DFT results

Q: What does r²SCAN+rVV10 give for Sc$_4$AsTe$_4$ (C2/m, No. 12)?
A: The ε$_1$ at 633 nm is 11 and the absorptive part ε$_2$ of the complex permittivity for 633 nm light is 10.

Task: estimate the r²SCAN result for Ca$_2$NiIn$_8$ (P4/mmm, No. 123).
Answer: ε$_1$ at 633 nm -21 and absorptive part ε$_2$ of the complex permittivity for 633 nm light 22

Task: estimate the r²SCAN+rVV10 result for Ca2NiGa (R3m).
Answer: ε$_1$ at 633 nm -6.5 and absorptive part ε$_2$ of the complex permittivity for 633 nm light 8.0

Task: estimate the r²SCAN result for NiPS (P2$_1$3, No. 198).
Answer: ε$_1$ at 633 nm 9.8 and absorptive part ε$_2$ of the complex permittivity for 633 nm light 12